Computed values

We ran r2SCAN on CeMgNi2As2 (P-3m1) and found that its nearest-neighbour bond length d(Ni–As) is 2.40 Å, its nearest-neighbour bond length d(Mg–Ni) is 2.66 Å and its nearest-neighbour bond length d(Ce–As) is 3.04 Å. We ran r2SCAN+U on K2NaUBr8 (P2/m) and found that its nearest-neighbour bond length d(U–Br) is 2.69 Å, its nearest-neighbour bond length d(Na–Br) is 2.71 Å and its nearest-neighbour bond length d(K–Br) is 3.11 Å. We ran r2SCAN on K2TaPN4 (I-4) and found that its nearest-neighbour bond length d(P–N) is 1.63 Å, its nearest-neighbour bond length d(Ta–N) is 1.92 Å and its nearest-neighbour bond length d(K–N) is 2.93 Å. When In2Se3 (R-3c) is calculated with r2SCAN+rVV10, the nearest-neighbour bond length d(In–Se) is 2.69 Å. When Sc3ZrCo4 (P4/mmm) is calculated with r2SCAN, the nearest-neighbour bond length d(Sc–Co) is 2.72 Å and the nearest-neighbour bond length d(Zr–Co) is 2.72 Å. When Ca2HfS4 (Pbam) is calculated with r2SCAN, the nearest-neighbour bond length d(Hf–S) is 2.52 Å and the nearest-neighbour bond length d(Ca–S) is 2.79 Å. When KLiNpBr5 (C2/c) is calculated with r2SCAN+U, the nearest-neighbour bond length d(Li–Br) is 2.52 Å, the nearest-neighbour bond length d(Np–Br) is 2.90 Å and the nearest-neighbour bond length d(K–Br) is 3.28 Å. When Au4In2Si (P21/m) is calculated with r2SCAN, the nearest-neighbour bond length d(Au–Si) is 2.39 Å and the nearest-neighbour bond length d(Au–In) is 2.78 Å. When Ca2Mn7P4 (Pmn21) is calculated with r2SCAN, the nearest-neighbour bond length d(Mn–P) is 2.35 Å and the nearest-neighbour bond length d(Ca–P) is 2.88 Å. When PrPdCd (P-62m) is calculated with r2SCAN, the nearest-neighbour bond length d(Pd–Cd) is 2.80 Å and the nearest-neighbour bond length d(Pr–Pd) is 3.09 Å. When Cs2Li2NpS4 (C2/m) is calculated with r2SCAN+rVV10, the nearest-neighbour bond length d(Li–S) is 2.41 Å, the nearest-neighbour bond length d(Np–S) is 2.69 Å and the nearest-neighbour bond length d(Cs–S) is 3.52 Å. We ran r2SCAN on ScMo2O7F (P2/c) and found that its nearest-neighbour bond length d(Mo–O) is 1.71 Å and its nearest-neighbour bond length d(Sc–F) is 2.03 Å. When Li4Mn3Cr(PO4)4 (Pm) is calculated with r2SCAN+U, the nearest-neighbour bond length d(P–O) is 1.52 Å, the nearest-neighbour bond length d(Cr–O) is 2.04 Å, the nearest-neighbour bond length d(Li–O) is 2.09 Å and the nearest-neighbour bond length d(Mn–O) is 2.12 Å. We ran r2SCAN+rVV10 on Cs3H2Br (P-3m1) and found that its nearest-neighbour bond length d(Cs–H) is 3.20 Å and its nearest-neighbour bond length d(Cs–Br) is 3.55 Å. We ran r2SCAN+rVV10 on C10H4F4O2 (P-1) and found that its nearest-neighbour bond length d(H–O) is 0.99 Å, its nearest-neighbour bond length d(C–H) is 1.06 Å, its shortest C–C bond length is 1.20 Å, its nearest-neighbour bond length d(C–F) is 1.33 Å and its nearest-neighbour bond length d(C–O) is 1.43 Å. We ran r2SCAN on β-GaO(OH) (Pmn21) and found that its nearest-neighbour bond length d(O–H) is 1.01 Å and its nearest-neighbour bond length d(Ga–O) is 1.93 Å. When GaVSe3 (Pnma) is calculated with r2SCAN, the nearest-neighbour bond length d(Ga–Se) is 2.40 Å and the nearest-neighbour bond length d(V–Se) is 2.56 Å. We ran r2SCAN+rVV10 on SrCuPS4 (I-4) and found that its nearest-neighbour bond length d(P–S) is 2.07 Å, its nearest-neighbour bond length d(Cu–S) is 2.26 Å and its nearest-neighbour bond length d(Sr–S) is 2.94 Å. When C13H8BrN3O (P-1) is calculated with r2SCAN+rVV10, the nearest-neighbour bond length d(H–N) is 1.03 Å, the nearest-neighbour bond length d(C–H) is 1.08 Å, the shortest C–C bond length is 1.21 Å, the nearest-neighbour bond length d(C–O) is 1.22 Å, the nearest-neighbour bond length d(C–N) is 1.33 Å and the nearest-neighbour bond length d(C–Br) is 1.79 Å. We ran r2SCAN on V2Mn3Ga3 (Immm) and found that its nearest-neighbour bond length d(V–Mn) is 2.57 Å, its nearest-neighbour bond length d(Mn–Ga) is 2.63 Å and its nearest-neighbour bond length d(V–Ga) is 2.63 Å. When In4GeS3 (I4/mmm) is calculated with r2SCAN, the nearest-neighbour bond length d(In–Ge) is 2.77 Å and the nearest-neighbour bond length d(In–S) is 2.80 Å. When CaY4Rh5 (P4/mmm) is calculated with r2SCAN, the nearest-neighbour bond length d(Y–Rh) is 2.87 Å and the nearest-neighbour bond length d(Ca–Rh) is 3.04 Å. When ZrCrPd14 (P4/mmm) is calculated with r2SCAN, the nearest-neighbour bond length d(Cr–Pd) is 2.76 Å, the shortest Pd–Pd bond length is 2.77 Å and the nearest-neighbour bond length d(Zr–Pd) is 2.77 Å. We ran r2SCAN on ZrIrGa5 (P4/mmm) and found that its nearest-neighbour bond length d(Ir–Ga) is 2.52 Å, its shortest Ga–Ga bond length is 2.75 Å and its nearest-neighbour bond length d(Zr–Ga) is 2.89 Å.